Computed values

crystal, space group, system, theory, energy relative to the P4mm phase [meV per atom]
AgIn, "P4mm, #99", "input structure: Cmm2, No. 35", MACE-MPA-0 (machine-learned potential), 0.00
cubic PTO, "Pm-3m, #221", starting from the Pm-3m structure, GGA-PBEsol, 18.23